First-principles data

compound, symmetry, system, theory, remark, result
orthorhombic NaP2PtRb, "Cmcm, no. 63", -, r²SCAN, -, shear modulus 16.8 GPa; Young's modulus 42.7 GPa; Poisson ratio 0.27; density 5.05 g/cm³; hydrostatic bulk modulus 29.5 GPa; universal anisotropy index 0.81
orthorhombic Si2YZr, "Amm2, no. 38", -, r²SCAN, -, volume 19.5 Å³/atom
orthorhombic NO4Pr, "Aem2, no. 39", -, r²SCAN+rVV10, -, electron mass (along b) 2.0 m_e; electron mass (along c) 4.5 m_e; electron mass (along a) 7.3 m_e
monoclinic SSe2, "C2, no. 5", -, r²SCAN+rVV10, doubtful: it relaxed to a cell whose proportions differ from the given one's by over 8%, theoretical band gap 1.45 eV
trigonal dilithium hexafluorozirconate (Li2ZrF6), "P-31m, no. 162", mobile holes (h⁺), r²SCAN + SOC, "The holes are so heavy that they may hop rather than move in bands, which the calculation assumes", Seebeck coefficient at 900 K (doping 1e+18 per cm³) 986 μV/K; Seebeck coefficient at 900 K (doping 1e+19 per cm³) 788 μV/K; Seebeck coefficient at 900 K (doping 1e+20 per cm³) 590 μV/K; Seebeck coefficient at 900 K (doping 1e+21 per cm³) 392 μV/K
tetragonal BaBiFSe2, "P4/nmm, no. 129", -, GGA-PBEsol, -, mean electron mass 0.14 m_e
monoclinic zirconium oxide, -, interstitial C atom (C_i), the study of a defect in HSE06 (with r²SCAN's lattice and size correction), -, "defect's donor level by HSE06, below the conduction-band bottom 1.62 eV; defect's deepest level by HSE06, from the nearer band edge 2.37 eV"
rhombohedral O6SeTe, "R-3, no. 148", +2.4% axial strain in the [0001] direction, G0W0+BSE, -, refractive index at 589 nm with excitons 2.379
rhombohedral F6GeK2Zn, "R-3, no. 148", -, r²SCAN, -, field gradient Vzz (F) 7.74 ×10²¹ V/m²; field gradient's asymmetry (F) 0.02
rhombohedral In6MoO12, "R-3, no. 148", Mo antisite on the In site (Mo_In), r²SCAN with HSE06 band edges, further charges may be stable, unpaired electrons (charge +3) 0.00; unpaired electrons (charge +2) 1; unpaired electrons (charge 0) 3
a-HfSiO (atomic ratio Hf:Si:O = 16.7:16.7:66.7), -, "Hf-site Ag (Ag_Hf), site-averaged", HSE, this method missed its lab check; a learned potential made the glass; only 3 of 6 sites gave a value, vertical level above valence band (charge -1 to 0) 0.25 eV; vertical level below conduction band (charge -1 to 0) 5.72 eV
InO, I4/mmm, holes, r²SCAN + SOC, -, Seebeck coefficient at 300 K (doping 1e+18 per cm³) 523 μV/K; Seebeck coefficient at 300 K (doping 1e+19 per cm³) 326 μV/K; Seebeck coefficient at 300 K (doping 1e+20 per cm³) 144 μV/K; Seebeck coefficient at 300 K (doping 1e+21 per cm³) 33 μV/K